Simulation summary

## niobium(110) deposited on anti-CdI2-type tantalum hemicarbide (01−12)
r²SCAN+rVV10 results
interface separation energy: 4.05 J m-2
work of adhesion (lesser of the work of separation and twice the metal surface energy): 4.05 J m-2
wetting angle: 50.7 deg
film–substrate separation: 1.94 Å

## YSc3O6 (Ia-3), Y 3d core level, reference: yttrium, in space group 194
r²SCAN results
core-level binding energy referenced to the VBM: 154.39 eV
binding energy shift ΔE_B: -1.41 eV
core-level binding energy shift due to initial-state effects: -3.86 eV
final-state contribution to the core-level shift: 2.45 eV

## C6H11Cd2Cl5N2O3 (P-1)
r²SCAN+rVV10 results
effective mass of electrons: 7.90 m_e

## monoclinic Cs2 Ge1 Se4 (C2/m, no. 12)
r²SCAN+rVV10 results
net magnetization: 0.00 μB per atom

## tetragonal C8H24FeN2Se10Sn4 (I-4, no. 82)
r²SCAN+rVV10 results
E_hull: 79 meV atom⁻¹
cohesive energy (E_coh): 3.77 eV per atom
density ρ: 3.30 g/cm³
formation enthalpy with spin-orbit coupling: -0.237 eV per atom

## orthorhombic Cu2 Hg1 S2 Sn1 Te2 (Fmm2, no. 42), at 300 K
r²SCAN+rVV10 results
cubic anharmonic force as a percentage of the harmonic force at classical thermal displacements: 24
percentage contribution of four-phonon processes to the scattering of heat-carrying phonons: 30
off-diagonal contribution to lattice thermal conductivity in percent: 8

## orthorhombic Ge6 Ni1 Y2 (Cmce, no. 64), wavelength: 633, thickness: 10
r²SCAN results
smallest eigenvalue of the plasma frequency tensor: 1.54 eV
intermediate principal plasma energy normalized to the largest: 0.94
reflectivity at 633 nm: 56 %
plasmonic FOM (−Re ε/Im ε) at 633 nm: 0.00
L* value: 80
a*: -1

## orthorhombic Co6 In1 Ti5 (Cmmm, no. 65)
r²SCAN results
net magnetization: 0.42 μB per atom

## YPd7Sn2 (I4/mmm)
r²SCAN results
plasma frequency ω_p: 4.45 eV
root mean square (RMS) electron velocity on the Fermi surface: 6.60 ×10⁵ m/s
product of resistivity and mean free path: 17.9 ×10⁻¹⁶ Ω m²
smallest intraband plasma frequency: 4.40 eV
max. plasma freq.: 4.55 eV
best-axis ρλ: 16.6 ×10⁻¹⁶ Ω m²

## monoclinic N3 Nb1 Sr2 (C2/c, no. 15), Ti on the Nb site
r²SCAN with HSE06 band edges results
(2+/3+) charge transition level above the VBM: 0.42 eV
(2+/3+) charge transition level below the CBM: 2.94 eV

## tetragonal Ag1 Al1 Si1 Te4 (I-4, no. 82), CB electrons
r²SCAN + SOC results
(S²σ/τ)_max at T = 600 K subject to abs(S) ≥ 100 μV/K: 7.7 ×10¹⁰ W/(m K² s)
(S²σ/τ)_max at T = 900 K subject to abs(S) ≥ 100 μV/K: 15 ×10¹⁰ W/(m K² s)

## hexagonal In1 Ir1 Y1 (P-62m, no. 189)
r²SCAN results
maximum ρλ over the transport axes: 30.3 ×10⁻¹⁶ Ω m²

## cubic Co1 Ru1 Si1 Ti1 (F-43m, no. 216)
r²SCAN + SOC results
orbital contribution to the Co magnetic moment with spins oriented along the c axis: 0.031 Bohr magnetons
Co orbital moment for magnetization along the a axis: 0.029 Bohr magnetons

## ScMgRhAu (F-43m)
r²SCAN results
real dielectric function ε_1(633 nm): -5.1
imaginary permittivity ε″ at 633 nm: 6.3

## orthorhombic C17H14O3 (Cmc21, no. 36)
r²SCAN + SOC results
VB spin splitting: 0.00 meV
conduction-band spin splitting: 0.00 meV

## monoclinic C3 Si3 Ti4 W2 (C2/c, no. 15)
r²SCAN results
real dielectric function ε_1(633 nm): 2.3
imaginary permittivity ε″ at 633 nm: 17

## triclinic C19H16FeOS (P1, no. 1), Fe-57 Mossbauer data
r²SCAN+rVV10 results
site-averaged ⁵⁷Fe isomer shift δ_IS referenced to bcc iron: 0.40 mm/s

## triclinic As4 Fe1 Si4 (P1, no. 1), S on the As site, site 1a at 0.16 0.02 0.31
DD-RSH-CAM results
(0/1+) charge transition level above the VBM: 1.30 eV
(0/1+) charge transition level below the CBM: 0.03 eV

## monoclinic CaI2·4H2O (P21/c, no. 14)
r²SCAN+rVV10 results
E_hull: 7 meV atom⁻¹
cohesive energy (E_coh): 3.60 eV per atom
density ρ: 2.70 g/cm³
formation enthalpy with spin-orbit coupling: -1.245 eV per atom

## monoclinic Ni1 Rh2 Ru2 (C2/c, no. 15)
r²SCAN results
Ru quadrupolar coupling magnitude: 21.1 MHz
highest-frequency Ru NQR line: 5.92 MHz
V_zz(Rh): -2.52 ×10²¹ V/m²
asymmetry parameter of the electric field gradient at Rh: 0.66

## YSn3 on AlN(000-1)
r²SCAN results
energy per unit interface area: 0.95 J m-2

## tetragonal H8 I10 In8 N1 P1 (P-4, no. 81)
a fit to the RPA's screening (on r²SCAN's bands) results
inverse screening length: 1.13 Å⁻¹

## cubic C4 Hf3 Ta1 (Pm-3m, no. 221)
MACE-MPA-0 (machine-learned potential) results
formation energy per atom: -0.95 eV per atom

## hexagonal Hg3 S4 Zn1 (P63mc, no. 186)
HSE06 results
computed E_gap: 1.06 eV